Calculated properties

bismuth sulfochloride in P3m1
functional: r²SCAN+D3(BJ)
volume of the unit cell (3 atoms): 84.11 Å³

Al3Co3MoW in Pmm2
functional: DFT-r2SCAN
volume of the unit cell (Z = 1): 106.7 Å³

GeN in C2/m
functional: DFT-r2SCAN
volume of the unit cell: 223.8 Å³
number of atoms in the cell: 16

Sc4Sr3O9 in R3
functional: DFT-r2SCAN
volume of the unit cell (hexagonal axes): 657.1 Å³
number of atoms in the cell: 48
volume per atom: 13.69 Å³

CFTSe in I-42m
functional: SevenNet-l3i5 (machine-learned potential)
volume of the unit cell: 376.0 Å³
number of formula units Z: 2
volume per atom: 23.50 Å³

RhPb2F7 in P21/c
functional: DFT-r2SCAN
volume of the unit cell: 584.0 Å³
number of formula units Z: 4

BiAu5S4 in P-1
functional: DFT-PBEsol
volume of the unit cell: 222.5 Å³
number of formula units Z: 1

CuMgSrGe2 in I-4m2
functional: DFT-r2SCAN
volume of the unit cell (Z = 2): 206.0 Å³

Ba5SSe4 in Immm
functional: DFT-r2SCAN
volume of the unit cell: 719.7 Å³
number of atoms in the cell: 20

Zn4SSe2Te in Pm
functional: PET-MAD-S 1.6 (machine-learned potential)
volume of the unit cell: 186.7 Å³
number of formula units Z: 1

AuBi2Te in R-3m
functional: PET-OMat-S (machine-learned potential)
volume of the unit cell (hexagonal axes): 359.0 Å³
number of formula units Z: 3

NiCo2Si6 in P-3m1
functional: SevenNet-0 (machine-learned potential)
volume of the unit cell (9 atoms): 117.1 Å³
volume per atom: 13.01 Å³

In3LuC3 in P63/mmc
functional: DFT-PBEsol
volume of the unit cell (Z = 2): 219.2 Å³
volume per atom: 15.65 Å³

RhBi2 in C2/m
functional: rev-vdW-DF2
volume of the unit cell: 314.0 Å³
number of atoms in the cell: 12

FeGdNaH6 in F-43m
functional: DFT-r2SCAN
volume of the unit cell: 320.4 Å³
number of atoms in the cell: 36

NbPd in P4/mmm
functional: DFT (LDA)
volume of the unit cell (Z = 1): 30.84 Å³

half-Heusler IrHfSb
functional: DFT-PBEsol
volume of the unit cell: 246.3 Å³
number of atoms in the cell: 12

Er3Co2Ge4 in C2/m
functional: DFT-r2SCAN
volume of the unit cell (Z = 2): 327.6 Å³
volume per atom: 18.20 Å³

Hf2Ti3NbN6 in C2/m
functional: PET-MAD-S 1.6 (machine-learned potential)
volume of the unit cell: 252.0 Å³
number of atoms in the cell: 24

PoO2 in Fm-3m
functional: LDA+SOC
volume of the unit cell (12 atoms): 159.4 Å³

In4P2AsN in R3m
functional: SevenNet-l3i5 (machine-learned potential)
volume of the unit cell (hexagonal axes, Z = 3): 581.7 Å³

Sr2LiNTe in P4/mmm
functional: DFT (LDA)
volume of the unit cell (Z = 1): 111.8 Å³

sodium oxide in P42/mnm
functional: SevenNet-0+D3(BJ) (machine-learned potential)
volume of the unit cell (Z = 2): 96.91 Å³
volume per atom: 16.15 Å³

VAlTe2O8 in P21/c
functional: revTPSS
volume of the unit cell: 624.5 Å³
number of atoms in the cell: 48
volume per atom: 13.01 Å³